DFT results

## YTi2Ir2 (space group I4/mmm)
DFT-r2SCAN results
formation enthalpy: -0.90 eV atom⁻¹

## In0.5625Ga0.4375Sb/In0.625Al0.375Sb on In0.625Al0.375Sb(001)
HSE06 + SOC results
conduction band offset ΔE_c (positive if lower in In₀.₅₆₂₅Ga₀.₄₃₇₅Sb): 0.471 eV
valence band offset ΔE_v (positive if lower in In₀.₆₂₅Al₀.₃₇₅Sb): 0.193 eV
theoretical bandgap of In₀.₅₆₂₅Ga₀.₄₃₇₅Sb: 0.095 eV
theoretical bandgap of In₀.₆₂₅Al₀.₃₇₅Sb: 0.759 eV

## NaPu₃Cl₈ (space group R3̄m)
r2SCAN+rVV10 results
total magnetic moment per atom: 1.42 μ_B/atom

## YCoGa4 (space group Pmma)
DFT-r2SCAN results
Y 4d partial density of states at the Fermi level per eV per Y atom: 0.45
Co 3d partial density of states at the Fermi level per eV per Co atom: 0.50
Ga 4s partial density of states at the Fermi level per eV per Ga atom: 0.026
Ga 4p partial density of states at the Fermi level per eV per Ga atom: 0.11

## Cs4SrMg3F12 (space group R-3m)
r2SCAN + SOC results
valence-band spin splitting Δ_v: 0.00 meV
coefficient α of the SOC-induced valence-band spin splitting: 0.00 eV Å
magnitude of the conduction-band spin splitting: 0.00 meV
linear spin-splitting coefficient of the conduction band: 0.00 eV Å

## Ta6GaAl (space group R-3)
DFT-r2SCAN results
free-carrier plasma energy without interband screening: 4.27 eV
position of the lowest plasmon resonance: 19.89 eV
fraction of incident sunlight absorbed by an opaque specimen: 39 %
light transmittance τ_v of a 10 nm layer: 17 %
width of the hyperbolic frequency range: 0.00 eV
interband ε_2 averaged over 800–2500 nm: 43

## Ba3Au4Ga4 (space group Immm)
DFT-r2SCAN results
avg. Bader charge (Ba): 1.29 e
avg. Bader charge (Au): -1.10 e
avg. Bader charge (Ga): 0.13 e

## BiInSb₂S₆ (space group Cm)
r2SCAN+D3(BJ) results
remark: without LO-TO splitting
highest-frequency Γ mode without LO–TO splitting: 302 cm^-1

## Ag₃GeF₇ (space group Cm), electrons in the conduction band
HSE06 + SOC results
S at carrier concentration 1e+18 cm⁻³ and T = 300 K: -422 μV K⁻¹
S at carrier concentration 1e+19 cm⁻³ and T = 300 K: -230 μV K⁻¹
S at carrier concentration 1e+20 cm⁻³ and T = 300 K: -78 μV K⁻¹

## YMgAu₂(111) surface (space group Fm3̄m), terminated by half a plane of Mg, with Au beneath
DFT-r2SCAN results
outward relaxation of surface Mg atoms relative to the slab center: -0.24 Å

## Sr₄Ag₃Ga (space group Pmm2)
DFT-r2SCAN results
11 component of the elastic stiffness tensor in Voigt notation: 35.8 GPa
12 component of the elastic stiffness tensor in Voigt notation: 25.3 GPa
13 component of the elastic stiffness tensor in Voigt notation: 22.9 GPa
22 component of the elastic stiffness tensor in Voigt notation: 52.4 GPa
23 component of the elastic stiffness tensor in Voigt notation: 24.2 GPa
33 component of the elastic stiffness tensor in Voigt notation: 40.1 GPa

## Rh₂TiGa (space group I4/mmm)
DFT-r2SCAN results
remark: metallic, and in good metals electrons carry most of the heat
electronic thermal conductivity from the Wiedemann–Franz law at 300 K: 26 W/(m K)
bulk-to-shear modulus ratio: 2.22
v_l: 6.03 km s⁻¹
transverse elastic wave velocity v_t: 3.20 km s⁻¹
average sound speed v_avg: 3.58 km s⁻¹
θ_D: 441 K
minimum lattice thermal conductivity: 1.2 W/(m K)

## NbVC (space group P3m1), neutral Nb vacancy (site 1 of 3), 36-atom cell
optB88-vdW results
density of states N(E) averaged over approximately E_F ± 0.4 eV: 0.679 states/eV per atom

## ordered In₁.₅Ga₀.₅O₃ (space group R3̄), Si_Ga defect, site 3a at 0 0 0, in the growth that favours it most
r2SCAN with HSE06 band edges results
ΔH_f (E_F = E_VBM + E_g/2): -0.99 eV

## Li₂PaF₇ (space group C2/c)
DFT-HSE06 results
theoretical smallest valence-to-conduction band separation at the same k-point: 6.42 eV
theoretical band gap with SOC: 6.10 eV
theoretical lowest direct energy gap with spin–orbit effects: 6.10 eV

## cuspidine-type Pr₄Ga₂O₉, Mg_Pr defect, site 4e at 0.17 0.62 0.57
r2SCAN with HSE06 band edges results
remark: 4f levels left out
(+/2+) double donor level above the valence band: 1.03 eV
(+/2+) double donor level below the conduction band: 4.12 eV
(-/+) transition level above the valence band: 1.37 eV
(-/+) transition level below the conduction band: 3.78 eV

## YBi2WO8 (space group Cmmm)
DFT-r2SCAN results
σ_abs/V for a small spherical nanoparticle in water at λ = 400–700 nm: 8.6 μm²/μm³
σ_abs/V for a small spherical nanoparticle in water at λ = 700–1350 nm: 1.6 μm²/μm³

## BaCa2MgSi2O8 (space group P-3), Al on Si's site
r2SCAN with HSE06 band edges results
full width at half maximum of the emission band at 300 K for electron capture at charge 0: 0.79 eV

## Cu16Al16TeSe16S15 (space group C2), (10-1) surface
DFT-r2SCAN results
surface energy per unit area: 0.58 J/m^2

## CrRh3Zn2 (space group P4/mmm)
DFT-r2SCAN results
NN Rh–Zn separation: 2.57 Å
NN Cr–Rh separation: 2.59 Å

## BaCaGa4O8 (space group Imm2)
DFT-r2SCAN results
Frohlich mass (hole): 2.7 mₑ
electron Fröhlich mass: 0.37 mₑ

## RhGe₄ (space group P3₁21)
DFT-r2SCAN results
11 component of the elastic stiffness tensor in Voigt notation: 174 GPa
12 component of the elastic stiffness tensor in Voigt notation: 81.1 GPa
13 component of the elastic stiffness tensor in Voigt notation: 65.7 GPa
33 component of the elastic stiffness tensor in Voigt notation: 208 GPa
44 component of the elastic stiffness tensor in Voigt notation: 59.2 GPa
14 component of the elastic stiffness tensor in Voigt notation: 10.5 GPa

## Ti₂CrPd₉ (space group P4/mmm)
DFT-r2SCAN results
NN Ti–Pd separation: 2.69 Å
Pd–Pd nearest-neighbor distance: 2.74 Å
NN Cr–Pd separation: 2.76 Å

## La3Ga4Ge2 (space group C2/m)
DFT-r2SCAN results
formation enthalpy: -0.85 eV atom⁻¹